When Mg₂Nb₂MoO₈ (C2/c) is calculated with r2SCAN, the average on-site plus induced spin moment μ_s per Mo is 3.82 μ_B.
When ZnCr(BO₃)₂ (R3̄) is calculated with r2SCAN+U, the average on-site plus induced spin moment μ_s per Cr is 2 μ_B.
We ran r2SCAN on Ba2AlIrO6 (Fm-3m) and found that its average on-site plus induced spin moment μ_s per Ir is 1.99 μ_B.
We ran r2SCAN on Ba₂NiPaS₅ (Cmc2₁) and found that its average on-site plus induced spin moment μ_s per Ni is 0.83 μ_B.
When KNa₄Ag₃F₁₂ (Im3̄) is calculated with r2SCAN, the average on-site plus induced spin moment μ_s per Ag is 0.66 μ_B.
When MgV₂Ir₃ (P4/mmm) is calculated with r2SCAN, the average on-site plus induced spin moment μ_s per V is 0.84 μ_B.
When C₃H₉F₆N₃O₂V₂ (P222₁) is calculated with r2SCAN+U+rVV10, the average on-site plus induced spin moment μ_s per V is 1 μ_B.
We ran r2SCAN on BaPd₄F₁₂ (Im3̄m) and found that its average on-site plus induced spin moment μ_s per Pd is 1.02 μ_B.
We ran r2SCAN+U+rVV10 on Hg₃MnBr₈ (R3̄m) and found that its average on-site plus induced spin moment μ_s per Mn is 5 μ_B.
We ran r2SCAN on Ba₂BiFeO₆ (Fm3̄m) and found that its average on-site plus induced spin moment μ_s per Fe is 4.73 μ_B.
When Cs₃Ru₂OCl₁₀ (I4/mmm) is calculated with r2SCAN, the average on-site plus induced spin moment μ_s per Ru is 1.85 μ_B.
We ran r2SCAN+U on Cs₂K₄Cu₂O₅ (C2) and found that its average on-site plus induced spin moment μ_s per Cu is 1 μ_B.
We ran r2SCAN+U on Ba₂NiTcO₆ (R3̄m) and found that its average on-site plus induced spin moment μ_s per Ni is 2 μ_B.
We ran r2SCAN+U+rVV10 on Rb₂CoI₄ (P2₁/m) and found that its average on-site plus induced spin moment μ_s per Co is 3 μ_B.
When FeSc₂VO₆ (P1) is calculated with r2SCAN+U, the average on-site plus induced spin moment μ_s per Fe is 4 μ_B and the average on-site plus induced spin moment μ_s per V is 1 μ_B.
When YGa (Cmcm) is calculated with r2SCAN, the average on-site plus induced spin moment μ_s per Y is 0.25 μ_B.
We ran r2SCAN+rVV10 on K₂TcI₆ (potassium hexaiodotechnetate) (P2₁/c) and found that its average on-site plus induced spin moment μ_s per Tc is 3 μ_B.
When CaMnO3 (I4/mcm) is calculated with r2SCAN, the average on-site plus induced spin moment μ_s per Mn is 2.93 μ_B.
We ran r2SCAN on Hf₂FeGe (P2₁/m) and found that its average on-site plus induced spin moment μ_s per Fe is 1.3 μ_B.
When Li₂MnOF₃ (P4₁) is calculated with r2SCAN+U, the average on-site plus induced spin moment μ_s per Mn is 4 μ_B.
When Cu2OF2 (Fddd) is calculated with r2SCAN+U, the average on-site plus induced spin moment μ_s per Cu is 1 μ_B.
We ran r2SCAN+rVV10 on Tl₂Cr₂TiSe₆ (C2/m) and found that its average on-site plus induced spin moment μ_s per Cr is 3 μ_B.
When Cu₂MnGeTe₂S₂ (C2) is calculated with r2SCAN, the average on-site plus induced spin moment μ_s per Mn is 5 μ_B.
We ran r2SCAN+U on BiMnWO₆ (Cc) and found that its average on-site plus induced spin moment μ_s per Mn is 4 μ_B.
When CaCoTeO6 (C2) is calculated with r2SCAN+U, the average on-site plus induced spin moment μ_s per Co is 1 μ_B.
When KSrMnO₄ (P2₁2₁2₁) is calculated with r2SCAN+U, the average on-site plus induced spin moment μ_s per Mn is 2 μ_B.
When PdAlCrO₆ (P4₂nm) is calculated with r2SCAN, the average on-site plus induced spin moment μ_s per Cr is 1 μ_B.
When Bi₂MnFeO₆ (P1) is calculated with r2SCAN, the average on-site plus induced spin moment μ_s per Mn is 3.88 μ_B and the average on-site plus induced spin moment μ_s per Fe is 4.76 μ_B.
We ran r2SCAN+U on gillespite II (BaFeSi₄O₁₀) and found that its average on-site plus induced spin moment μ_s per Fe is 4 μ_B.
When Ni₂CoSb (P4/mmm) is calculated with r2SCAN, the average on-site plus induced spin moment μ_s per Co is 1.95 μ_B.
We ran r2SCAN+U on FeGeF₆ (P1̄) and found that its average on-site plus induced spin moment μ_s per Fe is 4 μ_B.
When YMn₄Al₈ (I4/mmm) is calculated with r2SCAN (remark: With all its spins parallel, the crystal lies 20 meV per spin above this order in r2SCAN, which is far less than in the model. So its spins don't follow the model, and none of these values can be relied on), the average on-site plus induced spin moment μ_s per Mn is 2.53 μ_B.